First-principles data

Q: What does HSE06 give for W3VCN [Imm2, No. 44]?
A: The volume of the conventional unit cell (Z = 2) is 139.0 Å³.

Task: estimate the PBEsol result for ThPt2Si2 [P4/nmm, No. 129].
Answer: cell volume V (10 atoms) 176.0 Å³

Task: estimate the r2SCAN result for YCuAs2 [P2_1/m, No. 11].
Answer: volume of the unit cell 150.1 Å³ and number of formula units Z 2

Task: estimate the r2SCAN result for Ba2Mg6Zn [C2/m, No. 12].
Answer: unit cell volume 532.1 Å³ and number of atoms in the cell 18

Q: What does HSE06 give for BiInS2 [P21/c]?
A: The unit cell volume (16 atoms) is 439.2 Å³.

Task: estimate the HSE06+D3 result for Hf2Cl4IBr3 [P1].
Answer: unit cell volume 333.6 Å³ and number of atoms in the cell 10

Q: What does r2SCAN give for BaSrFeTaO6 [F-43m, No. 216] (remark: not the ground state)?
A: The cell volume V is 519.4 Å³ and the number of formula units Z is 4.

Q: What does PET-OMat-S (machine-learned potential) give for anticotunnite Mg2Si?
A: The volume of the conventional unit cell (Z = 4) is 237.2 Å³.

Task: estimate the PBEsol result for AgGe2As3 [Cc].
Answer: unit cell volume 569.2 Å³ and number of formula units Z 4

Q: What does r2SCAN give for Ca4SeS3 [Pm-3m, No. 221]?
A: The cell volume V (8 atoms) is 191.5 Å³.

Q: What does r2SCAN give for inverse Heusler Fe2CoGa?
A: The cell volume V (16 atoms) is 188.6 Å³.

Q: What does r2SCAN+rVV10 give for Rb2LiYAt6 [Fm-3m, No. 225]?
A: The conventional cell volume (40 atoms) is 1790 Å³.